First-principles data

| compound | symmetry | functional | remark | total spin moment [μB per formula unit] |
|---|---|---|---|---|
| Y2C electride | R-3m | r²SCAN+rVV10 | - | 0.29 |
| Ba3IrCr2O9 | P63/mmc | DFT (r2SCAN) | - | 0.00 |
| rhombohedral BaC4Fe3O12 | #146 | r²SCAN+U | - | 0.00 |
| orthorhombic BiCrO4 | #63 | DFT (r2SCAN) | other calculations of this phase find no net moment | 1.00 |
| tetragonal CdNiPt4 | #123 | AM05+SOC | doubtful; another spin order may be lower | 1.20 |
| Pt2BeSi3 | P-4m2 | DFT (r2SCAN) | - | 0.00 |
| tetragonal CoY3Zn2 | #123 | optPBE-vdW | - | 0.41 |
| orthorhombic HfO4S4V3 | #65 | DFT (r2SCAN) | another spin order may be lower | 3.21 |
| chalcopyrite N2SiZn | - | r²SCAN+rVV10 | - | 0.00 |
| tetragonal AsGe | #88 | DFT (r2SCAN) | - | 0.00 |
| orthorhombic GeNbO6Sc | #30 | DFT (r2SCAN) | - | 0.00 |
| monoclinic Fe4Li5O9 | #12 | r²SCAN+U | - | 0.00 |
| tetragonal AgAlCdMnO4 | #82 | DFT (r2SCAN) | another spin order may be lower | 5.00 |
| orthorhombic Cl3InTi | #62 | r²SCAN+rVV10 | - | 0.00 |
| AlCrVSe4 | Pmc21 | DFT (r2SCAN) | - | 0.00 |
| orthorhombic Ca2F7Lu | #67 | DFT (r2SCAN) | - | 0.00 |
| trigonal CoRu7Ta2 | #156 | hybrid DFT (HSE06) | another spin order may be lower | 2.16 |
| Cs2CoH7 | P-42m | DFT (r2SCAN) | - | 0.00 |
| cubic B2H8Hg3Te2 | #199 | r²SCAN+rVV10 | - | 0.00 |
| rutile MnF2 | P42/mnm | DFT (r2SCAN) | not the ground state | 5.00 |
| monoclinic Ag2CuMn3 | #6 | hybrid DFT (HSE06) | another spin order may be lower | 4.10 |
| rhombohedral Mg2O6OsTl | #146 | hybrid DFT (HSE06) | - | 0.00 |
| hexagonal GaNiZr | #189 | DFT (PBEsol) | - | 0.00 |
| orthorhombic HgNaTi | #57 | DFT (r2SCAN) | - | 0.00 |